{"compound": "Ir2Nb3Ti3", "space_group": "R32, No. 155", "system": "193Ir Mössbauer spectrum", "method": "r²SCAN", "Ir isomer shift relative to Ir metal [mm/s]": 1.90}
{"compound": "IrRhRuMo", "space_group": "Pmmm, No. 47", "system": "193Ir Mössbauer spectrum", "method": "r²SCAN", "Ir isomer shift relative to Ir metal [mm/s]": 1.10}
{"compound": "GaIr2Mg2", "space_group": "Immm, No. 71", "system": "193Ir Mössbauer spectrum", "method": "r²SCAN", "Ir isomer shift relative to Ir metal [mm/s]": 0.92}
{"compound": "Al6IrGe2", "space_group": "P-62m, No. 189", "system": "193Ir Mössbauer spectrum", "method": "r²SCAN", "Ir isomer shift relative to Ir metal [mm/s]": 1.06}
{"compound": "PtIrSr2N", "space_group": "P4/mmm, No. 123", "system": "193Ir Mössbauer spectrum", "method": "r²SCAN", "Ir isomer shift relative to Ir metal [mm/s]": 1.98}
{"compound": "Ir2HfSc2", "space_group": "P-3m1, No. 164", "system": "193Ir Mössbauer spectrum", "method": "r²SCAN", "Ir isomer shift relative to Ir metal [mm/s]": 2.22}
{"compound": "IrNiCa2N2", "space_group": "P42/mnm, No. 136", "system": "193Ir Mössbauer spectrum", "method": "r²SCAN", "Ir isomer shift relative to Ir metal [mm/s]": 2.00}
{"compound": "Ir3La8Te4Se", "space_group": "R-3m, No. 166", "system": "193Ir Mössbauer spectrum", "method": "r²SCAN+rVV10", "Ir isomer shift relative to Ir metal [mm/s]": 3.57}
{"compound": "IrTlF6", "space_group": "R-3, No. 148", "system": "193Ir Mössbauer spectrum", "method": "r²SCAN", "Ir isomer shift relative to Ir metal [mm/s]": -0.44}
{"compound": "IrRh2Mg6", "space_group": "P-3m1, No. 164", "system": "193Ir Mössbauer spectrum", "method": "r²SCAN", "Ir isomer shift relative to Ir metal [mm/s]": -0.25}
{"compound": "FeCo4Ir", "space_group": "P4/mmm", "system": "193Ir Mössbauer spectrum", "method": "r²SCAN", "Ir isomer shift relative to Ir metal [mm/s]": 0.14}
{"compound": "AlIr2Mg", "space_group": "P4/mmm, No. 123", "system": "193Ir Mössbauer spectrum", "method": "r²SCAN", "Ir isomer shift relative to Ir metal [mm/s]": -0.36}
{"compound": "IrPd3Al4", "space_group": "R3", "system": "193Ir Mössbauer spectrum", "method": "r²SCAN", "Ir isomer shift relative to Ir metal [mm/s]": -0.27}
{"compound": "NbIrSe4", "space_group": "Cm", "system": "193Ir Mössbauer spectrum", "method": "r²SCAN+rVV10", "Ir isomer shift relative to Ir metal [mm/s]": -0.59}
{"compound": "IrY6Te5", "space_group": "C2/m, No. 12", "system": "193Ir Mössbauer spectrum", "method": "r²SCAN+rVV10", "Ir isomer shift relative to Ir metal [mm/s]": 3.27}
{"compound": "Al8Ir2Mn", "space_group": "Immm, No. 71", "system": "193Ir Mössbauer spectrum", "method": "r²SCAN", "Ir isomer shift relative to Ir metal [mm/s]": 0.55}
{"compound": "Ir2Rh2Ni", "space_group": "Immm, No. 71", "system": "193Ir Mössbauer spectrum", "method": "r²SCAN", "Ir isomer shift relative to Ir metal [mm/s]": 0.67}
{"compound": "Ti4TaIr", "space_group": "C2/m", "system": "193Ir Mössbauer spectrum", "method": "r²SCAN", "Ir isomer shift relative to Ir metal [mm/s]": 1.90}
{"compound": "Zn2Ir4FeHf", "space_group": "P4/mmm, No. 123", "system": "193Ir Mössbauer spectrum", "method": "r²SCAN", "Ir isomer shift relative to Ir metal [mm/s]": -0.37}